Simulation summary

Task: estimate the r2SCAN meta-GGA result for Zr3Rh4Zn [R-3m].
Answer: resistivity × MFP, worst axis 11.3 ×10⁻¹⁶ Ω m²